{"compound": "Ta3ReNi2Si3", "space_group": "Amm2, #38", "method": "DFT (r2SCAN)", "density [g cm⁻³]": 12.33, "cohesive energy per atom [eV atom⁻¹]": 6.65, "density of states at the Fermi level [per eV per atom]": 0.553}
{"compound": "Cs2LiVO4", "space_group": "Cmc21, #36", "method": "DFT-PBE", "density [g cm⁻³]": 4.06, "cohesive energy per atom [eV atom⁻¹]": 4.88}
{"compound": "KBaPt2P2", "space_group": "P21, #4", "method": "DFT-PBE", "density [g cm⁻³]": 7.41, "cohesive energy per atom [eV atom⁻¹]": 4.37, "density of states at the Fermi level [per eV per atom]": 0.41}
{"compound": "Zn(NO3)2", "space_group": "Pa-3, #205", "method": "r²SCAN+rVV10", "density [g cm⁻³]": 3.06, "formation energy with respect to competing phases [meV atom⁻¹]": 9, "cohesive energy per atom [eV atom⁻¹]": 3.78}
{"compound": "ScAuSi", "space_group": "P63mc", "method": "DFT (r2SCAN)", "density [g cm⁻³]": 8.40, "cohesive energy per atom [eV atom⁻¹]": 4.84, "density of states at the Fermi level [per eV per atom]": 0.15}
{"compound": "Rb4Ta3SbO12", "space_group": "Pm, #6", "method": "DFT (r2SCAN)", "density [g cm⁻³]": 7.59, "cohesive energy per atom [eV atom⁻¹]": 5.71}
{"compound": "Li4Au2InSn", "space_group": "I-42d, #122", "method": "DFT (r2SCAN)", "density [g cm⁻³]": 8.00, "formation energy with respect to competing phases [meV atom⁻¹]": 0, "cohesive energy per atom [eV atom⁻¹]": 2.89, "density of states at the Fermi level [per eV per atom]": 0.27}
{"compound": "BaBiPo2Te", "space_group": "P4/nmm, #129", "method": "rev-vdW-DF2", "density [g cm⁻³]": 7.87, "density of states at the Fermi level [per eV per atom]": 0.34}
{"compound": "SrIrSb", "space_group": "P213", "method": "DFT (r2SCAN)", "density [g cm⁻³]": 8.10, "cohesive energy per atom [eV atom⁻¹]": 4.52, "density of states at the Fermi level [per eV per atom]": 0.205}
{"compound": "(C4H8O2)(I2)", "space_group": "C2/m, #12", "method": "r²SCAN+D4", "density [g cm⁻³]": 2.80, "formation energy with respect to competing phases [meV atom⁻¹]": 195}
{"compound": "CdBrF", "space_group": "Pmmn", "method": "r²SCAN+rVV10", "density [g cm⁻³]": 5.16, "formation energy with respect to competing phases [meV atom⁻¹]": 63, "cohesive energy per atom [eV atom⁻¹]": 2.96}
{"compound": "ordered Na0.5Li0.5TaS2", "space_group": "P-3m1, #164", "method": "DFT (r2SCAN)", "density [g cm⁻³]": 6.48, "formation energy with respect to competing phases [meV atom⁻¹]": 1, "cohesive energy per atom [eV atom⁻¹]": 5.21}
{"compound": "Ba3GeTe", "space_group": "Pnma, #62", "method": "DFT (r2SCAN)", "density [g cm⁻³]": 4.87, "formation energy with respect to competing phases [meV atom⁻¹]": 107, "cohesive energy per atom [eV atom⁻¹]": 3.58, "density of states at the Fermi level [per eV per atom]": 0.11}
{"compound": "YFe2O4", "space_group": "R-3m, #166", "method": "r²SCAN+U", "density [g cm⁻³]": 4.97, "formation energy with respect to competing phases [meV atom⁻¹]": 62, "density of states at the Fermi level [per eV per atom]": 0.16}
{"compound": "AlOCl", "space_group": "Pca21, #29", "method": "DFT (r2SCAN)", "density [g cm⁻³]": 2.26, "formation energy with respect to competing phases [meV atom⁻¹]": 11, "cohesive energy per atom [eV atom⁻¹]": 5.20, "experimental value": "AlOCl (Pmmn): density 2.6 g/cm³ (powder, X-ray density, X-ray diffraction)"}
{"compound": "Ba4CeMn3O12", "space_group": "R-3m", "method": "DFT-PBE", "density [g cm⁻³]": 6.11, "formation energy with respect to competing phases [meV atom⁻¹]": -4, "cohesive energy per atom [eV atom⁻¹]": 5.59}
{"compound": "Pt4SiBi2", "space_group": "P4/nmm", "method": "r²SCAN+rVV10", "density [g cm⁻³]": 14.21, "formation energy with respect to competing phases [meV atom⁻¹]": 56, "cohesive energy per atom [eV atom⁻¹]": 5.33, "density of states at the Fermi level [per eV per atom]": 0.35}
{"compound": "Li3YI6", "space_group": "R-3", "method": "r²SCAN+rVV10", "density [g cm⁻³]": 4.41, "cohesive energy per atom [eV atom⁻¹]": 3.24}
{"compound": "Ba5SiO4Cl6", "space_group": "C2/c, #15", "method": "r²SCAN+rVV10", "density [g cm⁻³]": 4.22, "formation energy with respect to competing phases [meV atom⁻¹]": -1, "cohesive energy per atom [eV atom⁻¹]": 5.36}
{"compound": "K3Nb3Si2O13", "space_group": "P31c", "method": "r²SCAN+rVV10", "density [g cm⁻³]": 3.88, "formation energy with respect to competing phases [meV atom⁻¹]": -9, "cohesive energy per atom [eV atom⁻¹]": 6.23}
{"compound": "zincblende BP", "method": "DFT (r2SCAN)", "density [g cm⁻³]": 2.97, "formation energy with respect to competing phases [meV atom⁻¹]": -294, "cohesive energy per atom [eV atom⁻¹]": 5.27, "experimental value": "density 2.97 g/cm³ (cubic), cohesive energy 984 kJ/mol, or 5.1 eV per atom (heats of formation)"}
{"compound": "Sr3Mn3Mo2O12", "space_group": "P1", "method": "r²SCAN+U", "density [g cm⁻³]": 5.43, "formation energy with respect to competing phases [meV atom⁻¹]": 56}
{"compound": "MgAl3Te4I", "space_group": "P-3m1, #164", "method": "r²SCAN+rVV10", "density [g cm⁻³]": 4.32, "formation energy with respect to competing phases [meV atom⁻¹]": 18, "cohesive energy per atom [eV atom⁻¹]": 3.37}
{"compound": "Pt6Al3Si", "space_group": "Pmn21, #31", "system": "NM calculation", "method": "DFT-PBE", "density [g cm⁻³]": 14.22, "cohesive energy per atom [eV atom⁻¹]": 5.62, "density of states at the Fermi level [per eV per atom]": 0.37}
{"compound": "wolframite-type FeNbO4", "method": "DFT (r2SCAN)", "density [g cm⁻³]": 5.21, "formation energy with respect to competing phases [meV atom⁻¹]": 48, "cohesive energy per atom [eV atom⁻¹]": 6.09}
{"compound": "CsCuO", "space_group": "I4/mmm", "method": "DFT-PBE", "density [g cm⁻³]": 4.60, "formation energy with respect to competing phases [meV atom⁻¹]": 13, "cohesive energy per atom [eV atom⁻¹]": 3.41}
{"compound": "Ba2Tl3Ga", "space_group": "Cm, #8", "method": "DFT (r2SCAN)", "density [g cm⁻³]": 8.23, "formation energy with respect to competing phases [meV atom⁻¹]": 34, "cohesive energy per atom [eV atom⁻¹]": 2.69, "density of states at the Fermi level [per eV per atom]": 0.22}
{"compound": "NiU3O10", "space_group": "P-1, #2", "method": "r²SCAN+U", "density [g cm⁻³]": 7.70, "formation energy with respect to competing phases [meV atom⁻¹]": -19}
{"compound": "NaAl(SO4)2", "space_group": "P-4", "method": "DFT (r2SCAN)", "density [g cm⁻³]": 2.35, "formation energy with respect to competing phases [meV atom⁻¹]": 110, "cohesive energy per atom [eV atom⁻¹]": 4.68, "experimental value": "NaAl(SO4)2 (phase not stated): density 2.85 g/cm³"}
{"compound": "CaMo2O7", "space_group": "Cmc21, #36", "method": "r²SCAN+U", "density [g cm⁻³]": 4.54, "formation energy with respect to competing phases [meV atom⁻¹]": 140}
{"compound": "Sc3Pt4Sn2", "space_group": "P-62m", "method": "DFT (r2SCAN)", "density [g cm⁻³]": 11.05, "formation energy with respect to competing phases [meV atom⁻¹]": 214, "cohesive energy per atom [eV atom⁻¹]": 5.52, "density of states at the Fermi level [per eV per atom]": 0.51}
{"compound": "TiCr2H6", "space_group": "Immm, #71", "system": "NM calculation", "method": "DFT (r2SCAN)", "density [g cm⁻³]": 4.81, "cohesive energy per atom [eV atom⁻¹]": 2.92, "density of states at the Fermi level [per eV per atom]": 0.65}